Simulation summary

ScNi2P2 in I4/mmm | r²SCAN | shear modulus: 84 GPa | modulus of elasticity: 216 GPa